At the PBEsol level, Ag1 Bi1 Br8 Cr2 (I422, #97) (remark: not the ground state) shows a total magnetic moment per formula unit of 8.00 μB.
According to HSE06, InS9 (P-3) has a total magnetic moment per formula unit of 0.00 μB.
At the r²SCAN level, Tb2Co7B3 (P6/mmm) (remark: 4f moments left out) shows a total magnetic moment per formula unit of 5.63 μB.
At the r²SCAN level, B2 Ce1 Os1 (Pnma, #62) shows a total magnetic moment per formula unit of 0.00 μB.